First-principles data

Compound  Space group  Theory  Result
trigonal RuMgNaCl6  P-31c  r2SCAN  unit-cell volume (18 atoms) 416.0 Å³; volume per atom 23.11 Å³
monoclinic Ag2BeGeSe4  C2  r2SCAN  cell volume (Z = 2) 368.1 Å³
tetragonal PbZrO4  I-4m2  HSE06  cell volume V (Z = 2) 180.3 Å³
orthorhombic Sc4YCaO8  Pmn2_1  r2SCAN  cell volume 328.2 Å³; number of formula units Z 2; volume per atom 11.72 Å³
tetragonal Zn3HgS4  P-4m2  PBE+D3(BJ)  unit-cell volume 170.7 Å³; number of formula units Z 1
orthorhombic SnZrO4  Cmmm  r2SCAN  unit cell volume 150.2 Å³; number of atoms in the cell 12
monoclinic Ni7Co2Fe2Mn  P2/m  MEAM (force field)  unit-cell volume (12 atoms) 135.0 Å³; volume per atom 11.25 Å³
tetragonal SnZn3Co4  I4/mmm  SevenNet-0 (machine-learned potential)  unit cell volume (16 atoms) 205.7 Å³